Computed values

Task: estimate the GGA-PBEsol result for In3GaNSb3 in Amm2.
Answer: unit cell volume (16 atoms) 439.4 Å³

Q: What does r²SCAN give for Cs2W6Br3Cl11 in P31c?
A: The unit cell volume is 1307 Å³ and the number of formula units Z is 2.